Simulation summary

Formula & Space group & Method & Remark & Result \\
\hline
monoclinic Cd2Sn2As3P & C2, monoclinic & DFT (r2SCAN) & - & unit cell volume 441.6 Å³; number of atoms in the cell 16; volume per atom 27.60 Å³ \\
monoclinic TiNb4 & C2/m, monoclinic & SG4 & - & unit cell volume 173.1 Å³; number of formula units Z 2 \\
rhombohedral Cs2PbSe2O8 & R-3m, rhombohedral & DFT (PBEsol) & - & volume of the conventional unit cell (hexagonal axes) 689.5 Å³; number of atoms in the cell 39 \\
orthorhombic MoP & Cmcm, orthorhombic & r2SCAN-L & - & cell volume (Z = 4) 114.1 Å³; volume per atom 14.26 Å³ \\
trigonal Co5Al3 & P3m1, trigonal & DFT (r2SCAN) & doubtful & volume of the unit cell 96.79 Å³; number of formula units Z 1 \\
C6Br4O6Ru2 & C2/m & HSE06+D3(BJ) & - & volume of the conventional unit cell 700.5 Å³; number of atoms in the cell 36 \\
Mg5Ir6Al & Immm & hybrid DFT (HSE06) & - & unit-cell volume 345.5 Å³; number of atoms in the cell 24 \\
orthorhombic In3Ga2As3Sb2 & Imm2, orthorhombic & PET-MAD-S 1.6 (machine-learned potential) & - & volume of the unit cell (20 atoms) 571.1 Å³; volume per atom 28.55 Å³ \\
CaGe4O9 & C2 & rigid-ion Morse (force field) & - & volume of the unit cell (Z = 2) 358.2 Å³ \\
monoclinic Co2Zr2TaN5 & Pc, monoclinic & DFT (r2SCAN) & - & unit cell volume (20 atoms) 224.8 Å³; volume per atom 11.24 Å³ \\
Ta4Nb2V & P21/m & PET-OMat-S (machine-learned potential) & - & unit-cell volume 247.1 Å³; number of formula units Z 2 \\
cubic Pb2AlNbO6 & Fm-3m, cubic & hybrid DFT (HSE06) & - & cell volume V (Z = 4) 479.5 Å³; volume per atom 11.99 Å³ \\
hexagonal LuTaP2 & P63/mmc, hexagonal & HISS & - & cell volume V (Z = 2) 142.0 Å³ \\
trigonal K2Pd2Sn & P-3m1, trigonal & DFT (r2SCAN) & - & cell volume 186.1 Å³; number of formula units Z 1 \\
ω-Nb & P6/mmm, hexagonal & mBEEF & - & unit cell volume 53.69 Å³; number of atoms in the cell 3; volume per atom 17.90 Å³ \\
WN & P63/mmc & PET-OMAD-S (machine-learned potential) & - & conventional cell volume 40.14 Å³; number of atoms in the cell 4; volume per atom 10.04 Å³ \\
orthorhombic SrNiGe2 & Cmcm, orthorhombic & DFT (r2SCAN) & - & unit cell volume 315.8 Å³; number of atoms in the cell 16 \\
monoclinic Rb2AuCuS2 & C2/m, monoclinic & PET-OMAD-S (machine-learned potential) & - & cell volume V (12 atoms) 372.6 Å³ \\
trigonal BaNiBiO6 & P312, trigonal & DFT (PBEsol) & - & cell volume V 136.4 Å³; number of formula units Z 1 \\
tetragonal Li2AlPTe & P4/mmm, tetragonal & PET-OMat-S (machine-learned potential) & - & volume of the unit cell 98.41 Å³; number of formula units Z 1; volume per atom 19.68 Å³ \\
tetragonal In3Ge & I4/mmm, tetragonal & DFT (PBEsol) & - & unit cell volume (Z = 2) 189.0 Å³ \\
orthorhombic WZrSi2 & Pmc21, orthorhombic & MACE-MPA-0 (machine-learned potential) & - & conventional cell volume (8 atoms) 126.4 Å³ \\
tetragonal ZrV2Al2 & P4/mbm, tetragonal & vdW-DF2 & - & unit cell volume 169.0 Å³; number of formula units Z 2 \\
trigonal CaIr3 & P3m1, trigonal & DFT (r2SCAN) & - & unit-cell volume 1294 Å³; number of formula units Z 19 \\